DFT results

compound	space group	system	method	result
monoclinic ordered SnTe0.5S1.5	#12	aluminum-for-tin substitution, 4i position, fractional coordinates 0.25, 0, 0.5	r2SCAN+rVV10 with HSE06 band edges	transition level above valence band (0/-1) 0.40 eV; transition level below conduction band (0/-1) 0.66 eV
monoclinic Mg12In5Ga2	#12	-	DFT (r2SCAN)	field gradient Vzz (Ga) 5.01 ×10²¹ V/m²; field gradient's asymmetry (Ga) 0.22; quadrupole coupling size (Ga) 20.7 MHz; highest NQR line (Ga) 10.4 MHz
triclinic K4(H3PO4)(HSO4)2(SO4)	#1	-	r2SCAN shifted to the HSE06 gap	onset of direct absorption at 1 per μm 8.66 eV; calculated onset above band gap 1.33 eV; onset of direct absorption at 10 per μm 9.56 eV; direct absorption at 589 nm 0.00 per μm; efficiency of an ideal solar cell 0.5 μm thick by direct absorption 0.0 %
orthorhombic NbAu	#67	(001) facet, top layer Au, then Nb	DFT (r2SCAN)	tensile surface stress averaged over directions 0.7 N/m